Ge3N4 (I-43d) was studied in evGW0 from r²SCAN, where its least direct gap by evGW0 equals 3.89 eV.

MoCrFe₄ intermetallic (F4̄3m, cubic) was studied in r2SCAN meta-GGA, where its nearest neighbours (Fe–Fe) equals 2.38 Å, its nearest neighbours (Cr–Fe) equals 2.80 Å and its nearest neighbours (Mo–Fe) equals 2.80 Å.